## MnGaSn (I4/mmm), spins alternating (110) planes
r²SCAN results
net moment: 0.00 μB/atom

## Al2Se3 (Cc), holes
r2SCAN + SOC results
highest power factor over relaxation time (300 K): 12 ×10¹⁰ W/(m K² s)
highest power factor over relaxation time (600 K): 23 ×10¹⁰ W/(m K² s)
highest power factor over relaxation time (900 K): 30 ×10¹⁰ W/(m K² s)

## CoGaBrCl4 (P-1, #2)
r2SCAN+U+rVV10 results
quadrupole coupling size (Ga): 31.0 MHz
highest NQR line (Ga): 16.4 MHz
field gradient Vzz (Br): -24.3 ×10²¹ V/m²
field gradient's asymmetry (Br): 0.04
quadrupole coupling size (Br): 181 MHz
highest NQR line (Br): 90.6 MHz

## GaAlSe2 (I4/mcm), +0.5% biaxial strain in the (001) plane
HSE06 results
computed smallest direct gap: 0.714 eV
energy relative to the unstrained cell: 0.199 meV/atom
mean in-plane stress, positive in tension: 0.304 GPa

## CoAl6Ge2 (P-6)
PBEsol+DMFT results
largest lasting moment of a d shell in the paramagnet: 0.060 μB
largest instantaneous moment of a d shell: 1.306 μB
mass enhancement of the quasiparticles: 1.057

## Ca12Au6Al (Im-3, #204)
r²SCAN results
states at the Fermi level: 0.75 per eV per atom

## Ag2CdSiTe3Se (Cm, #8), hole carriers
r2SCAN + SOC results
remark: The undoped crystal's own electrons and holes change the coefficient by 10 μV/K or more up to 10¹⁸ per cm³ at 600 K and up to 10¹⁹ at 900 K, and the second set's often at heavier doping and lower temperature too. Those values hang on the gap, and on giving electrons and holes the same relaxation time. r2SCAN usually makes a gap too narrow. HSE06 gives these bands a gap of 1.01 eV
Seebeck coefficient at 300 K (doping 1e+18 per cm³): 428 μV/K
Seebeck coefficient at 300 K (doping 1e+19 per cm³): 251 μV/K
Seebeck coefficient at 300 K (doping 1e+20 per cm³): 134 μV/K
Seebeck coefficient at 300 K (doping 1e+21 per cm³): 59 μV/K

## Ni7(PO4)6 (P-1)
HSE06 results
computed gap of one spin: 4.65 eV

## Ba2TaN3 (C2/c)
r²SCAN results
specific heat at 300 K: 0.252 J/(g K)

## 6R-TaS2, -0.8% uniaxial deformation along [1-100]
LDA results
density of states within about 0.2 eV of the Fermi level: 0.570 states/eV per atom

## Sc2Pd2Al3 (C2/m, #12)
r²SCAN results
unscreened plasma energy of free electrons: 4.00 eV
least unscreened plasma energy over polarisations: 2.93 eV
lowest plasmon: 15.09 eV
plasmonic quality −ε1/ε2 at 633 nm: 0.36
sunlight absorbed by an opaque piece: 39 %
daylight through a 10 nm film: 32 %

## VCr3Se3S3 (P1, #1)
PBEsol+SOC results
remark: not the ground state
net moment: 1.10 μB/atom

## Na3Y(BO3)2 (P21/c, #14)
r²SCAN results
electron Frohlich coupling: 3.43
electron polaron binding: 188 meV
electron polaron mass: 1.2 m_e
hole Frohlich coupling: 16.3
mean longitudinal polar phonon: 52 meV

## PdPS (Pbcn)
r2SCAN+rVV10 results
nearest neighbours (P–S): 2.12 Å
nearest neighbours (Pd–P): 2.29 Å

## (1 0 0) type-I clathrate Na4Si23 surface, terminated by 2 Si over 4 Si
r²SCAN results
work function: 4.15 eV

## La2CuAsS5 (Cmc21, #36)
r²SCAN results
gap slope with pressure: -19.1 meV/GPa
computed gap slope with log volume: 1.22 eV
computed least direct gap slope with log volume: 2.29 eV
hydrostatic bulk modulus: 63.9 GPa